First-principles data

When rock-salt LaP in Fm3̄m is calculated with r2SCAN+rVV10, the absorptive part of the interband relative permittivity at 0.5 eV is 11, the absorptive part of the interband relative permittivity at 0.75 eV is 10, the absorptive part of the interband relative permittivity at 1 eV is 9.1, the absorptive part of the interband relative permittivity at 1.25 eV is 8.4, the absorptive part of the interband relative permittivity at 1.5 eV is 7.9 and the absorptive part of the interband relative permittivity at 2 eV is 8.1.
We ran r²SCAN on CaPt₂Si₂ in I4/mmm and found that its absorptive part of the interband relative permittivity at 0.5 eV is 39, its absorptive part of the interband relative permittivity at 0.75 eV is 46, its absorptive part of the interband relative permittivity at 1 eV is 40, its absorptive part of the interband relative permittivity at 1.25 eV is 23, its absorptive part of the interband relative permittivity at 1.5 eV is 16 and its absorptive part of the interband relative permittivity at 2 eV is 11.
When Rh₂IrZn₉ in P1̄ is calculated with r²SCAN, the absorptive part of the interband relative permittivity at 0.5 eV is 87, the absorptive part of the interband relative permittivity at 0.75 eV is 47, the absorptive part of the interband relative permittivity at 1 eV is 33, the absorptive part of the interband relative permittivity at 1.25 eV is 27, the absorptive part of the interband relative permittivity at 1.5 eV is 22 and the absorptive part of the interband relative permittivity at 2 eV is 18.
When ZrPt₅Au₂ in Fmmm is calculated with r²SCAN, the absorptive part of the interband relative permittivity at 3 eV is 13 and the absorptive part of the interband relative permittivity at 5 eV is 8.5.
When MgHfB4 in P6/mmm is calculated with r²SCAN, the absorptive part of the interband relative permittivity at 0.5 eV is 9.3, the absorptive part of the interband relative permittivity at 0.75 eV is 7.9, the absorptive part of the interband relative permittivity at 1 eV is 8.4, the absorptive part of the interband relative permittivity at 1.25 eV is 10, the absorptive part of the interband relative permittivity at 1.5 eV is 12 and the absorptive part of the interband relative permittivity at 2 eV is 10.
We ran r2SCAN+rVV10 on Sr6Bi3O2 in I4/mmm and found that its absorptive part of the interband relative permittivity at 0.5 eV is 19, its absorptive part of the interband relative permittivity at 0.75 eV is 7.5, its absorptive part of the interband relative permittivity at 1 eV is 2.1, its absorptive part of the interband relative permittivity at 1.25 eV is 0.67, its absorptive part of the interband relative permittivity at 1.5 eV is 0.36 and its absorptive part of the interband relative permittivity at 2 eV is 0.25.
When stannite-type Cu₂ZnSnSe₄ is calculated with r²SCAN, the absorptive part of the interband relative permittivity at 3 eV is 3.3 and the absorptive part of the interband relative permittivity at 5 eV is 6.9.
When Y₆Sb₅S in C2/m is calculated with r2SCAN+rVV10, the absorptive part of the interband relative permittivity at 3 eV is 10 and the absorptive part of the interband relative permittivity at 5 eV is 9.9.